DFT results

compound & symmetry & system & theory & remark & result \\
\hline
Dy2Zn(SO4)2(TeO3)2 & P-1 & - & r2SCAN & - & elastic constant (C11) 115 GPa; elastic constant (C12) 23.9 GPa; elastic constant (C13) 40.1 GPa; elastic constant (C22) 108 GPa; elastic constant (C23) 37.1 GPa; elastic constant (C33) 82.8 GPa \\
4H-carborundum & - & phosphorus-for-carbon substitution adjacent to a sulfur-for-carbon substitution & HSE06 & shallow levels aren't counted & highest stable charge 3 e; lowest stable charge 0 e \\
HfTi4Os & C2/m & - & r2SCAN & - & permittivity at 633 nm (ε1) 9.7; permittivity at 633 nm (ε2) 23 \\
HfO$_{2}$(010) [Pbca]/Ca$_{2}$Ge(001) & - & - & r2SCAN+rVV10 with HSE06 band edges & - & valence offset (film less substrate) -4.86 eV; conduction offset (film less substrate) 0.45 eV \\
cubic Mg$_{2}$HfO$_{4}$ & Fd$\bar{3}$m, cubic & - & r2SCAN & - & mean Bader basin volume (Mg) 4.6 Å³; mean Bader basin volume (Hf) 12.1 Å³; mean Bader basin volume (O) 14.6 Å³ \\
hexagonal MgZr$_{2}$Cu$_{6}$ & P6/mmm, hexagonal & - & r2SCAN & - & formation energy -0.1 eV/atom \\
rutile germanium(IV) oxide & - & arsenic-for-germanium substitution adjacent to a vacant oxygen site & PBE0 & - & metastable transition level above valence band (+1/0) 4.06 eV; metastable transition level above valence band (0/-1) 3.99 eV \\
NbNiAu & C2/m & - & r2SCAN & - & plasma frequency 4.67 eV; rms Fermi velocity 4.78 ×10⁵ m/s; resistivity times mean free path 11.2 ×10⁻¹⁶ Ω m²; lowest plasma frequency 3.30 eV; highest plasma frequency 6.27 eV; resistivity times mean free path along best axis 6.40 ×10⁻¹⁶ Ω m² \\